compound & space group & theory & remark & result \\
\hline
gamma-nickel & - & DFT-PBE & - & conventional cell volume 43.64 Å³; number of atoms in the cell 4; volume per atom 10.91 Å³ \\
MgCdZn2S4 & R3m & DFT (LDA) & - & unit-cell volume (hexagonal axes) 496.7 Å³; number of formula units Z 3 \\
CaMgTi$_{2}$O$_{6}$ (calcium magnesium titanium oxide) & R3 & DFT-r2SCAN & - & unit cell volume (hexagonal axes) 333.0 Å³; number of atoms in the cell 30 \\
hcp copper & P6$_{3}$/mmc & GFN1-xTB (tight binding) & - & unit cell volume 28.01 Å³; number of atoms in the cell 2 \\
MoPt2-type VPt$_{2}$ & - & PBE0 & - & unit cell volume (6 atoms) 88.02 Å³; volume per atom 14.67 Å³ \\
NiPt$_{2}$Si$_{4}$ (nickel platinum silicide) & R$\bar{3}$m & DFT-r2SCAN & - & cell volume (hexagonal axes) 312.9 Å³; number of formula units Z 3 \\
TiGeO$_{4}$ & P2$_{1}$/c & DFT-PBEsol & - & unit cell volume (12 atoms) 118.9 Å³ \\
AcFeTh$_{2}$O$_{6}$ (actinium iron thorium oxide) & R$\bar{3}$m & r2SCAN+U & - & volume of the unit cell (hexagonal axes, 60 atoms) 996.0 Å³ \\
magnesium acetylide (MgC$_{2}$) & P4$_{2}$/mnm & DFT-r2SCAN & - & conventional cell volume 76.45 Å³; number of atoms in the cell 6 \\
intermetallic Ni$_{9}$Zn$_{2}$Ga$_{6}$Al & P1 & DFT-r2SCAN & - & cell volume V 212.8 Å³; number of formula units Z 1; volume per atom 11.82 Å³ \\
ordered CsSrP$_{0.5}$As$_{0.5}$ & P4mm & DFT-PBEsol & - & conventional cell volume 232.2 Å³; number of atoms in the cell 6; volume per atom 38.69 Å³ \\
VPdGa2 & P4/mmm & DFT-PBEsol & - & volume of the unit cell 55.75 Å³; number of formula units Z 1 \\
intermetallic HfTiV$_{4}$ & F$\bar{4}$3m & r2SCAN+D3(BJ)-ATM & - & unit cell volume 367.5 Å³; number of formula units Z 4 \\
NiCo3Al2 & P4/mmm & HSE12s & doubtful: the cell isn't fully relaxed & conventional cell volume 79.42 Å³; number of atoms in the cell 6; volume per atom 13.24 Å³ \\
InAl$_{2}$AsSb$_{2}$ & Cm & PET-MAD-S 1.6 (machine-learned potential) & - & conventional cell volume (12 atoms) 347.4 Å³ \\
S$_{2}$O$_{3}$F$_{4}$ & P1 & r2SCAN+D4 & - & volume of the conventional unit cell (9 atoms) 123.2 Å³; volume per atom 13.69 Å³ \\
Nb8Au & I4/mmm & MACE-MPA-0 (machine-learned potential) & - & conventional cell volume (Z = 2) 326.5 Å³ \\
BaGaThN$_{3}$ (barium gallium thorium nitride) & C2/c & r2SCAN+rVV10 & - & volume of the conventional unit cell 784.3 Å³; number of formula units Z 8 \\
ordered Hg$_{0.75}$Mg$_{0.25}$S$_{0.5}$Se$_{0.5}$ & Cmm2 & DFT-r2SCAN & - & conventional cell volume (16 atoms) 430.8 Å³ \\
Ni$_{3}$InGaGe (nickel indium gallium germanide) & P$\bar{6}$m2 & DFT-r2SCAN & - & unit-cell volume 88.32 Å³; number of formula units Z 1 \\
NiO2 & Fd-3m & PET-OMat-S+D3(BJ) (machine-learned potential) & - & cell volume V (Z = 16) 481.0 Å³; volume per atom 10.02 Å³ \\
alpha-titanium & - & DFT-PBE & - & unit-cell volume 34.59 Å³; number of atoms in the cell 2; volume per atom 17.29 Å³ \\
CdMg$_{3}$O$_{4}$ (cadmium magnesium oxide) & P3m1 & DFT-PBE & - & volume of the conventional unit cell 106.6 Å³; number of formula units Z 1 \\
Zr$_{3}$Ni$_{4}$Bi$_{2}$Sb$_{2}$ (zirconium nickel bismuth antimonide) & I$\bar{4}$2m & GAM & - & conventional cell volume (22 atoms) 473.0 Å³ \\